## Y4PN3 (Pm-3m)
PET-OMat-S (machine-learned potential) results
unit cell volume (8 atoms): 135.8 Å³